Mo₄Al₃ [P6/mmm, hexagonal] by r²SCAN → density of states within about 0.2 eV of the Fermi level 0.548 states/eV per atom